CuPt2RhO6 (Cmmm) | r2SCAN+U | interband ε2 (3 eV): 10 | interband ε2 (5 eV): 5.8